DFT results

With r²SCAN, we obtain for Rb4NiCo2O6 (P-1) a magnetization M of 0.0 μB per atom.
With HSE06, we obtain for the N-O pair (N<sub>S</sub>–O<sub>S</sub>) in 2H-MoS<sub>2</sub> a spin magnetic moment in the -1 charge state of 0 Bohr magnetons.
Calculations on PbSe3 (P21/m) with HSE06 + spin-orbit coupling yield a ratio of electrical conductivity to relaxation time at 300 K without doping of 0.0019 ×10¹⁸ per Ω m s, a ratio of electrical conductivity to relaxation time at 600 K without doping of 0.24 ×10¹⁸ per Ω m s and a ratio of electrical conductivity to relaxation time at 900 K without doping of 1.5 ×10¹⁸ per Ω m s.
Calculations on Ta<sub>3</sub>Pd<sub>2</sub> intermetallic (I4/mmm) with r²SCAN yield a d<sub>NN</sub>(Ta–Pd) of 2.71 Å and a nearest-neighbour Ta–Ta distance of 2.86 Å.
With r²SCAN, we obtain for NdCoGe3 (I4mm) a density of states at the Fermi level of 0.33 per eV per atom.
Calculations on SnBeAsP (Cc) with HSE06 yield an optical dielectric constant of 10.2, an index of refraction (n) of 3.19, an optical birefringence of 0.107, a normal-incidence reflectance below the band gap of 0.273 and an electronic dipole polarizability of 15.1 Å³ per formula unit.
With r2SCAN with HSE06 band edges, we obtain for LaSe on diamond(110) (remark: this method failed its lab check) a Φ<sub>Bn</sub> of 3.80 eV and a Φ<sub>Bp</sub> of 1.50 eV.
With r²SCAN, we obtain for La3NbN4 (Pmn21) an energy of cohesion of 6.09 eV/atom and a volumetric mass density of 6.08 g cm⁻³.